Calculated properties

Ni₂S₃ (R3̄, no. 148); DFT (PBEsol); volume of the conventional unit cell (hexagonal axes, 30 atoms): 432.7 Å³
InGaP2 (P-4m2); PET-MAD-S 1.6 (machine-learned potential); volume of the conventional unit cell: 183.0 Å³; number of atoms in the cell: 8